Simulation summary

Task: estimate the r2SCAN meta-GGA result for BiGaO6Te in P312.
Answer: convex hull distance ΔE_hull 0.0 meV atom⁻¹, cohesive energy per atom 4.20 eV atom⁻¹, crystallographic density Dx 7.21 g cm⁻³ and spin-orbit-corrected formation energy per atom -1.418 eV atom⁻¹

Task: estimate the r2SCAN meta-GGA result for Ba2PPt6Si in R-3m.
Answer: reflectance at a wavelength of 450 nm 48 %, reflectance at a wavelength of 550 nm 49 %, reflectance at a wavelength of 633 nm 46 % and reflectance at a wavelength of 650 nm 46 %

Q: What does r2SCAN+rVV10 give for Hg2IRb in Cmcm?
A: The average QTAIM atomic volume of Rb is 28.5 Å^3, the average QTAIM atomic volume of Hg is 32.7 Å^3 and the average QTAIM atomic volume of I is 55.2 Å^3.

Task: estimate the r2SCAN meta-GGA result for GeIrY2 in P2_1/m.
Answer: ε2^inter(0.5 eV) 54, ε2^inter(0.75 eV) 35, ε2^inter(1 eV) 36, ε2^inter(1.25 eV) 32, ε2^inter(1.5 eV) 23 and ε2^inter(2 eV) 15

Task: estimate the r2SCAN meta-GGA result for GaLaPd in P-62m.
Answer: C11 109 GPa, C12 56.9 GPa, C13 72.9 GPa, C33 151 GPa and C44 38.3 GPa

Task: estimate the r2SCAN meta-GGA result for RbKCrO4 in P21/m.
Answer: unsigned quadrupole coupling constant (QCC) of K 3.20 MHz, highest ν_NQR(K) 1.73 MHz, Vzz at the Cr nucleus 1.40 ×10²¹ V/m², ηQ(Cr) 0.38, unsigned quadrupole coupling constant (QCC) of Cr 5.09 MHz and highest ν_NQR(Cr) 2.60 MHz

Q: What does r2SCAN+rVV10 give for I4/mmm Ba4As2O(101) on Cmcm CsCuO(010), fit 3?
A: The ideal work of separation is 0.639 J/m², the shortest interatomic distance across the interface is 2.58 angstrom and the dipole-induced potential shift at the interface is 1.32 eV.

Q: What does r2SCAN+rVV10 give for melt-quenched amorphous S67Si33 (remark: a learned potential made the glass; this method failed its lab check; its conductivities tend to be low)?
A: The kAF (T = 600 K) is 0.257 W/m-K.